Simulation summary

r2SCAN predicts that KBi3O4Cl2 (Cmcm) has a quadrupole coupling size (O) of 4.46 MHz and a highest NQR line (O) of 1.32 MHz.
r2SCAN gives La2Ru2Al (Cmce) a quadrupole coupling size (Ru) of 180 MHz, a highest NQR line (Ru) of 51.4 MHz, a field gradient Vzz (Al) of -4.42 ×10²¹ V/m², a field gradient's asymmetry (Al) of 0.92, a quadrupole coupling size (Al) of 15.7 MHz and a highest NQR line (Al) of 4.20 MHz.
r²SCAN+rVV10 predicts that NaSc2I6 (P-31c) has a quadrupole coupling size (I) of 297 MHz and a highest NQR line (I) of 85.0 MHz.
r2SCAN gives Mg2IrAl3 (P63/mmc) a quadrupole coupling size (Al) of 9.23 MHz and a highest NQR line (Al) of 2.63 MHz.